First-principles data

Na4Cu3FeO8 [R-3m] | r²SCAN | bulk modulus K 127 GPa
CrTeSe4 [C2/m], at 600 K | r2SCAN+rVV10 | median group velocity of heat-carrying phonons along the direction of highest thermal conductivity 1.9 km/s | median lifetime of the phonons responsible for heat conduction along the easiest heat-flow direction 8.0 ps
AgBS2 [I-42d] | r2SCAN+rVV10 | ΔEf -0.34 eV/atom
SrMnPoO6 [P312] | r²SCAN | average Sr Bader charge 1.71 e | average Mn Bader charge 2.00 e | average Po Bader charge 2.96 e | average O Bader charge -1.11 e
DyCrB4 [Pbam] | HSE06 (remark: 4f levels left out) | calculated electronic band gap 0.00 eV
ytterbium oxybromide [P4/nmm] | r2SCAN+rVV10 | electron effective mass in the ab plane 4.9 mₑ
Cs8Cu16AuV7Se32 [P1] | HSE06 | calculated electronic band gap 0.47 eV
CsTl2FeF6 [P21/c] | r2SCAN+U | magnetic moment per atom 0.00 Bohr magnetons per atom
GdHICl [P63mc] | r2SCAN+rVV10 | calculated electronic band gap 2.96 eV
VNbO4 [C2/m], (001) surface, 12.5 Å film | GAM | electronic density of states near the Fermi level (within about 0.2 eV) 0.572 states/eV per atom | spin polarisation near the Fermi level 100 % | largest atomic spin magnetic moment 1.901 μ_B
CaSn2Sb [P4/mmm] | r2SCAN+rVV10 | interband ε2 at 0.5 eV 74 | interband ε2 at 0.75 eV 84 | interband ε2 at 1 eV 60 | interband ε2 at 1.25 eV 46 | interband ε2 at 1.5 eV 32 | interband ε2 at 2 eV 19
RbFe2F6 [Pnma] | r2SCAN+U | average Rb Bader charge 0.93 e | average Fe Bader charge 1.88 e | average F Bader charge -0.78 e
IrPtGe2 [Pmc2_1] | r²SCAN | plasma energy ħω_p 3.83 eV | RMS Fermi velocity 7.97 ×10⁵ m/s | electrical resistivity times electron MFP 27.3 ×10⁻¹⁶ Ω m² | lowest Drude plasma frequency 2.84 eV | plasma frequency along the direction where it is highest 5.20 eV | resistivity × MFP along the best axis 14.6 ×10⁻¹⁶ Ω m²
amorphous Hf-Zr-O (cation ratio Hf:Zr = 95:5) | r2SCAN+rVV10 (remark: a learned potential made the glass; this method failed its lab check; its conductivities tend to be low) | κAF(300 K) 0.875 W/m-K | thermal diffusivity a (T = 300 K) 0.341 mm²/s
MgHgS2(010) surface [Pmc2_1], 14.0 Å thin film | TASK | surface ionization energy 6.52 eV
ScRhF6 [R-3], substitutional zinc impurity at the scandium site | r2SCAN with HSE06 band edges (remark: further charges may be stable) | number of unpaired electrons in the 0 charge state 1 | number of unpaired electrons in the -1 charge state 0.00
CaTaN2 [R-3m] | the bands' velocities (r2SCAN, with PBEsol's spin-orbit correction) | r²SCAN intraband plasma frequency with spin-orbit coupling correction, if any 5.33 eV
CuInHfS4 [Imma], substitutional magnesium impurity at the indium site | r2SCAN with HSE06 band edges | charge-state transition level (0/−) referenced to the VBM 0.02 eV | charge-state transition level (0/−) under the CBM 1.28 eV
TiGaSi [Cmcm] | HSE06 | bulk modulus K 131 GPa
Ti3NbRh2 [P4/mmm] | r²SCAN | electronic DOS at the Fermi energy 0.71 per eV per atom
Ti2Mn2Ir2GaAl [C222] | r²SCAN | bulk modulus K 168 GPa
KAgSeCl6 [P312] | r2SCAN+rVV10 | principal EFG component Vzz at the Se site -0.014 ×10²¹ V/m² | principal EFG component Vzz at the Cl site 21.2 ×10²¹ V/m² | Cl-site field-gradient asymmetry parameter 0.27 | Cl quadrupolar coupling constant CQ (absolute value) 41.8 MHz | highest zero-field quadrupole resonance frequency of the Cl nuclei 21.1 MHz
Pb2Ti3O8 [C2/m] | r²SCAN | a-axis lattice constant 12.34 Å | unit-cell parameter b 6.024 Å | cell parameter along the c axis 5.155 Å | crystallographic density Dx 6.317 g/cc | average distance from each atom to its closest neighbor 2.003 Å | β (conventional cell) 109.7 degrees
NaMnGeF5 [C2/c] | r2SCAN+U | magnetic moment per atom 0.00 Bohr magnetons per atom
vanadium arsenide [I4_1md] | PBEsol | ΔEf -0.54 eV/atom
KY2MnO5 [Immm] | r2SCAN+SOC | magnetocrystalline anisotropy K 0.18 MJ/m³ | magnetocrystalline energy 0.14 meV per magnetic atom
TlSb(AsO4)2 [P-3] | r²SCAN | mh (∥ ab) 4.0 mₑ | hole effective mass along the c axis 4.3 mₑ
Ca2AlTiSi2O9F [P1] | r²SCAN | Ti quadrupolar coupling constant CQ (absolute value) 15.1 MHz | highest zero-field quadrupole resonance frequency of the Ti nuclei 3.10 MHz | principal EFG component Vzz at the F site 7.23 ×10²¹ V/m² | F-site field-gradient asymmetry parameter 0.65
HfCo2P2 [I4/mmm] | r²SCAN | principal EFG component Vzz at the Hf site -7.86 ×10²¹ V/m² | Hf-site field-gradient asymmetry parameter 0.00 | Hf quadrupolar coupling constant CQ (absolute value) 640 MHz | highest zero-field quadrupole resonance frequency of the Hf nuclei 137 MHz | principal EFG component Vzz at the Co site -1.57 ×10²¹ V/m² | Co-site field-gradient asymmetry parameter 0.00
CdB2O2(OH)4 [C2/c] | r²SCAN | calculated minimum direct band gap 5.18 eV
bcc molybdenum, dilute limit of Nb doping | r²SCAN (remark: it replaces Mo) | heat of solution with respect to the pure elemental solute -0.44 eV | enthalpy of solution at saturation -0.02 eV | volume difference relative to the pure host 2.0 Å³ per solute atom | strongest impurity–vacancy binding energy (vacancy on a neighbouring site) -0.03 eV
cubic ZnSe(110)/tetragonal Bi2O2Te(103) junction | r2SCAN+rVV10 with HSE06 band edges | valence band offset of the film with respect to the substrate -0.78 eV